Simulation summary

According to LDA, a (100)-oriented surface of As₂In₅N₂P in Imm2, No. 44 (3.9 Å thick) (remark: doubtful: it includes the strain energy of another functional's geometry) has a surface energy σ of 0.61 J/m2.
According to r2SCAN, the (116) surface of Ba2Ag6As5 in I4/mmm has a surface energy σ of 0.57 J/m2.
At the HSEsol level, the (10-10) surface of Y3NiCu2Al3 in P-62m (6.0 Å film) (remark: doubtful: it includes the strain energy of another functional's geometry) shows a surface energy σ of 1.53 J/m2.
According to r2SCAN+U, a (001)-oriented surface of Ba₃MoO₆ in P2₁/c, No. 14 has a surface energy σ of 0.62 J/m2.
According to N12, a (100)-oriented surface of Br₄K₂Sn in C2/m, No. 12 (12.4 Å thick) (remark: doubtful: it includes the strain energy of another functional's geometry) has a surface energy σ of 0.05 J/m2.
According to r2SCAN, the (11-20) surface of Cu2Cd3P10 in R3m has a surface energy σ of 0.71 J/m2.
According to r2SCAN, a (010)-oriented surface of laurionite-type HIOSr (8.4 Å thick) has a surface energy σ of 0.46 J/m2.
At the r2SCAN+rVV10 level, a (101̄1)-oriented surface of hcp elemental thallium shows a surface energy σ of 0.52 J/m2. Experimentally, Tl (phase not stated) has a mean surface energy of 0.56 J/m² (553 K).
According to r2SCAN+rVV10, a (112̄0)-oriented surface of Bi₃InTe₆ in R3m, No. 160 has a surface energy σ of 0.53 J/m2.
At the HSE06 level, the (11-20) surface of Au2AgZn in R-3m (7.2 Å film) (remark: doubtful: it includes the strain energy of another functional's geometry) shows a surface energy σ of 0.94 J/m2.
According to r2SCAN, a (102)-oriented surface of Al₂O₇SiSr₂ in P4̄2₁m, No. 113 has a surface energy σ of 1.23 J/m2.
According to r2SCAN+rVV10, a (012)-oriented surface of ClK₃SSeTe in Pm, No. 6 has a surface energy σ of 0.30 J/m2.
At the r2SCAN level, a (201̄)-oriented surface of Ag₃GeO₄ in C2, No. 5 (remark: perhaps lowered by a distortion) shows a surface energy σ of 0.47 J/m2.
According to r2SCAN, a (111)-oriented surface of tantalum heminitride in P4₂/mnm, No. 136 has a surface energy σ of 2.16 J/m2.
At the r2SCAN level, the (21-34) surface of La6MoO12 in R-3 (ending in 2 O over La6MoO8) shows a surface energy σ of 0.89 J/m2.
According to r2SCAN, a (112̄0)-oriented surface of MgO₁₃Te₆ in R3̄, No. 148 has a surface energy σ of 0.42 J/m2.